First-principles data

Co (0001) deposited on MgGa₂O₄ (001) (spinel type) | r²SCAN+rVV10 (remark: this method failed a lab check: a work of adhesion's change between two substrates) | ideal work of separation 1.03 J m⁻² | work of adhesion (capped at twice the metal surface energy) 1.03 J m⁻² | angle of contact 127 °
hexagonal Zr (101̄1) on a cubic BAs (110) substrate | r²SCAN+rVV10 (remark: this method failed a lab check: work of separation) | ideal work of separation 3.23 J m⁻²
half-Heusler YPtSb (110) on an orthorhombic GeSe (100) substrate | r²SCAN+rVV10 | ideal work of separation 0.958 J m⁻² | shortest film–substrate distance 2.46 Å | interface dipole -0.366 eV
bct In (101) on a trigonal Sc₂C (0001) substrate | r²SCAN+rVV10 | ideal work of separation 2.32 J m⁻² | shortest film–substrate distance 3.15 Å | Φ(In) − Φ(Sc₂C) -0.259 eV
cubic InSb (111)A on an orthorhombic Ca₂Ge (001) substrate | r²SCAN+rVV10 | ideal work of separation 1.31 J m⁻² | shortest film–substrate distance 2.64 Å | interface dipole 1.15 eV
F-43m CuCl(110) on Fm-3m MgO(100) | r²SCAN+rVV10 | ideal work of separation 0.25 J m⁻² | shortest film–substrate distance 2.91 Å | interface dipole 0.01 eV
cubic CsHgF₃ (110) on a cubic Mg₂Sn (110) substrate | r²SCAN+rVV10 | ideal work of separation 2.44 J m⁻² | shortest film–substrate distance 1.88 Å
cubic TaN (100) on an orthorhombic YF₃ (010) substrate | r²SCAN+rVV10 (remark: this method failed a lab check: work of separation) | ideal work of separation 0.687 J m⁻²
hexagonal CdSe (101̄0) on a monoclinic SrSiO₃ (101̄) substrate | r²SCAN+rVV10 | ideal work of separation 0.52 J m⁻² | shortest film–substrate distance 2.18 Å | interface dipole 0.44 eV
B1 LiF (100) on a tetragonal HgCdTe₂ (001) [zincblende (100)] substrate | r²SCAN+rVV10 | ideal work of separation 0.214 J m⁻² | shortest film–substrate distance 2.86 Å | interface dipole -0.694 eV
α-CaF₂ (111) on a trigonal BaMg₂As₂ (0001) substrate | r²SCAN+rVV10 | ideal work of separation 0.55 J m⁻² | shortest film–substrate distance 1.94 Å | interface dipole -0.48 eV
TiO₂ (112) [I4₁/amd] on an orthorhombic antiperovskite Ba₃GeO (010) substrate | r²SCAN+rVV10 | ideal work of separation 1.62 J m⁻² | shortest film–substrate distance 1.78 Å
tetragonal Ta₂Ni (211) on a cubic CdTe (110) substrate | r²SCAN+rVV10 (remark: this method failed a lab check: work of separation) | ideal work of separation 1.99 J m⁻²
Ga(010) on WC-ended W2C(110) (ζ-Fe2N structure) | r²SCAN+rVV10 | ideal work of separation 3.00 J m⁻² | work of adhesion (capped at twice the metal surface energy) 2.64 J m⁻² | angle of contact 0 ° | interfacial distance 1.22 Å
Pm-3m RbHgF3(100) on P213 RuSi(100) | r²SCAN+rVV10 | ideal work of separation 2.36 J m⁻² | shortest film–substrate distance 1.75 Å
NiAl (110) deposited on Sr-ended SrHfO₃ (101) (orthorhombic perovskite type) | r²SCAN+rVV10 (remark: this method failed a lab check: a work of adhesion's change between two substrates) | ideal work of separation 1.54 J m⁻² | work of adhesion (capped at twice the metal surface energy) 1.54 J m⁻² | angle of contact 103 °
P63/mmc NiSb(10-11) on P4/nmm SrHCl(001) | r²SCAN+rVV10 (remark: this method failed a lab check: work of separation) | ideal work of separation 0.51 J m⁻²
R-3m MgB9N(0001) on P63/mmc WSe2(0001) | r²SCAN+rVV10 | ideal work of separation 0.462 J m⁻² | shortest film–substrate distance 2.44 Å | interface dipole 0.0927 eV
monoclinic MoO₂ (101̄) on a face-centered cubic Al (100) substrate, coincidence cell 4 | r²SCAN+rVV10 | ideal work of separation 2.68 J m⁻² | shortest film–substrate distance 1.77 Å | Φ(MoO₂) − Φ(Al) 0.544 eV
Fm-3m GeTe(110) on I-42d CuAlS2(110) | r²SCAN+rVV10 | ideal work of separation 0.43 J m⁻² | shortest film–substrate distance 2.49 Å | interface dipole -0.58 eV
C2/m Ga2O3(100) on Pnma Mg2SiO4(100) | r²SCAN+rVV10 | ideal work of separation 1.22 J m⁻² | shortest film–substrate distance 1.93 Å | interface dipole 1.30 eV
hexagonal TaSi₂ (0001) on a hexagonal NdGa₂ (0001) substrate | r²SCAN+rVV10 | ideal work of separation 2.96 J m⁻² | shortest film–substrate distance 2.78 Å | Φ(TaSi₂) − Φ(NdGa₂) 0.81 eV
cubic ZnSe (100) on a hexagonal ZnS (101̄0) [4H polytype] substrate | r²SCAN+rVV10 | ideal work of separation 0.556 J m⁻² | shortest film–substrate distance 2.28 Å | interface dipole -0.252 eV
rock-salt NiO (100) on a cubic ZnGa₂O₄ (100) substrate | r²SCAN+rVV10 | ideal work of separation 1.36 J m⁻² | shortest film–substrate distance 1.92 Å | interface dipole -0.828 eV
cubic Xe (100) on an orthorhombic Sb₂Se₃ (100) substrate | r²SCAN+rVV10 | ideal work of separation 0.14 J m⁻² | shortest film–substrate distance 3.88 Å | interface dipole -0.13 eV
cubic CaSe (100) on an orthorhombic SrH₂ (011) substrate | r²SCAN+rVV10 | ideal work of separation 0.650 J m⁻² | shortest film–substrate distance 2.34 Å | interface dipole 0.449 eV
cubic SrTiO₃ (100) on a cubic GaSb (100) substrate | r²SCAN+rVV10 | ideal work of separation 0.77 J m⁻² | shortest film–substrate distance 2.02 Å | interface dipole -0.59 eV
hexagonal Re (0001) on a cubic BaS (100) substrate, coincidence cell 2 | r²SCAN+rVV10 (remark: this method failed a lab check: work of separation) | ideal work of separation 1.23 J m⁻²
cubic La (100) on a tetragonal LaOBr (001) substrate | r²SCAN+rVV10 (remark: this method failed a lab check: work of separation) | ideal work of separation 0.51 J m⁻²
hexagonal NbAu₂ (101̄0) on a trigonal SrMg₂N₂ (101̄1) substrate, coincidence cell 3 | r²SCAN+rVV10 (remark: this method failed a lab check: work of separation) | ideal work of separation 2.28 J m⁻²
cubic NaBr (100) on a rhombohedral Bi₂Se₃ (0001) substrate | r²SCAN+rVV10 | ideal work of separation 0.192 J m⁻² | shortest film–substrate distance 3.41 Å | interface dipole -0.0458 eV
Pt (001) deposited on TiN (001) (rock salt type) | r²SCAN+rVV10 (remark: this method failed its lab check) | ideal work of separation 3.11 J m⁻² | work of adhesion (capped at twice the metal surface energy) 3.11 J m⁻² | angle of contact 76 °